DFT results

r2SCAN+U run on tetragonal CoK2O4Sn [No. 82] finished: volume = 16.4 Å³/atom
SevenNet-0 (machine-learned potential) run on monoclinic LiO8P3 [No. 12] finished: volume = 11.9 Å³/atom
r²SCAN run on tetragonal InNi2Tm2 [No. 127] finished: volume = 18.9 Å³/atom
HSE06+D3 run on Ag2InGaSe4 [I-4] finished: volume = 25.4 Å³/atom
r²SCAN run on monoclinic C3Mo2P3Ti4 [No. 15] finished: volume = 12.5 Å³/atom
r2SCAN+D4 run on 1T-ZrS2 [P-3m1] finished: volume = 23.2 Å³/atom
r²SCAN run on B2 FeSi finished: volume = 10.1 Å³/atom
r²SCAN run on tetragonal AlCuFeS4 [No. 91] finished: volume = 16.6 Å³/atom